Crystal	Space group	Functional	Mean interatomic distance between titanium and its 8 nearest neighbouring atoms [Å]
TiSe3	P21/m	r2SCAN+D3(BJ)	2.665